TaAs [Fm-3m]
functional: optB88-vdW
conventional cell volume: 147.6 Å³
number of formula units Z: 4

cubic PdInAu [F-43m, no. 216]
functional: rev-vdW-DF2
unit-cell volume: 251.4 Å³
number of atoms in the cell: 12

Ag2TiTeO6 [R3]
functional: r2SCAN meta-GGA
unit-cell volume (hexagonal axes, Z = 3): 394.8 Å³

trigonal GaIn5As4Sb2 [P3m1, no. 156]
functional: GGA-PBEsol
cell volume V (Z = 1): 352.2 Å³

infinite-layer CoCaO2 [P4/mmm, no. 123]
functional: PW91
cell volume: 46.49 Å³
number of atoms in the cell: 4
volume per atom: 11.62 Å³

monoclinic TaHf3S2Te6 [P2/m, no. 10]
functional: DFT-LDA
unit cell volume (Z = 1): 309.5 Å³
volume per atom: 25.79 Å³

monoclinic Ga2B3N5 [Cm, no. 8]
functional: HSE06 hybrid DFT
unit cell volume: 155.4 Å³
number of formula units Z: 2
volume per atom: 7.768 Å³

rhombohedral Cs3AsTe3 [R3m, no. 160]
functional: r²SCAN+rVV10
cell volume V (hexagonal axes, 21 atoms): 917.9 Å³

tetragonal Al3Cu [P4/mmm, no. 123]
functional: MACE-MPA-0 (machine-learned potential)
unit cell volume (4 atoms): 60.24 Å³
volume per atom: 15.06 Å³

orthorhombic manganese(II) selenate [Cmcm, no. 63]
functional: CHGNet 0.3.0 (machine-learned potential)
unit cell volume (Z = 4): 333.9 Å³

cubic HfZrCa2O6 [Fm-3m, no. 225]
functional: GGA-PBEsol
unit cell volume: 545.4 Å³
number of atoms in the cell: 40

zircon-type dysprosium orthovanadate
functional: RPBE
cell volume V: 336.2 Å³
number of formula units Z: 4
volume per atom: 14.01 Å³

orthorhombic Zn2InMgCa [F222, no. 22]
functional: DFT-LDA
unit cell volume (Z = 4): 413.3 Å³

trigonal NbTa2SiC4 [P3m1, no. 156]
functional: OFR2
unit cell volume (Z = 1): 105.2 Å³
volume per atom: 13.15 Å³

tetragonal Cd5TaSc4 [P4/mmm, no. 123]
functional: GGA-PBEsol
conventional cell volume (Z = 1): 204.4 Å³

orthorhombic GaAlIn6S8 [Amm2, no. 38]
functional: MACE-MPA-0 (machine-learned potential)
unit cell volume: 861.7 Å³
number of formula units Z: 2
volume per atom: 26.93 Å³

orthorhombic NiNb2S5 [Cmcm, no. 63]
functional: r²SCAN+rVV10
unit cell volume (Z = 4): 630.1 Å³
volume per atom: 19.69 Å³

trigonal Ag8O3F [P-3m1, no. 164]
functional: GGA-PBEsol
unit cell volume: 166.1 Å³
number of formula units Z: 1

monoclinic Al3ScCaO7 [Cc, no. 9]
functional: HSE06 hybrid DFT
volume of the unit cell: 643.2 Å³
number of atoms in the cell: 48

hexagonal BiInCuNi3 [P-6m2, no. 187]
functional: HSE06 hybrid DFT
volume of the conventional unit cell: 88.63 Å³
number of atoms in the cell: 6

α-molybdenum diboride [P6/mmm, no. 191]
functional: r2SCAN meta-GGA
unit-cell volume (3 atoms): 26.19 Å³

orthorhombic Rh7Ge [Pmm2, no. 25]
functional: GGA-PBEsol
cell volume V (Z = 1): 109.7 Å³
volume per atom: 13.71 Å³

tetragonal CuYOSe [P4/nmm, no. 129]
functional: PBE0
unit-cell volume (Z = 2): 131.7 Å³

orthorhombic Al2GaInCu4S8 [Amm2, no. 38]
functional: HSE06 hybrid DFT
conventional cell volume: 618.1 Å³
number of formula units Z: 2